First-principles data

Formula  Symmetry  Theory  Result
cubic Bi<sub>3</sub>Sn<sub>4</sub>In<sub>4</sub>Sb  P-43m, #215  PET-OMAD-S (machine-learned potential)  cell volume V 384.3 Å³; number of formula units Z 1
orthorhombic Fe<sub>5</sub>Pt  Cmmm, #65  MACE-MPA-0 (machine-learned potential)  unit cell volume (Z = 2) 152.9 Å³
Zr13Co2  P-1  r²SCAN  volume of the unit cell 324.9 Å³; number of atoms in the cell 15
La2Pt3Ge5  Ibam  r²SCAN  unit-cell volume 784.4 Å³; number of atoms in the cell 40
MgSn5O6  Pm  MACE-MPA-0+D3(BJ) (machine-learned potential)  volume of the unit cell (Z = 1) 217.1 Å³
rhombohedral AuNa<sub>2</sub>F  R-3m, #166  r²SCAN-L  volume of the unit cell (hexagonal axes, 12 atoms) 195.9 Å³
FeS6F2  P-1  r²SCAN+rVV10  volume of the unit cell 166.4 Å³; number of formula units Z 1
monoclinic Be<sub>2</sub>HgTe<sub>3</sub>  Cc, #9  HSEsol  cell volume V (24 atoms) 606.5 Å³; volume per atom 25.27 Å³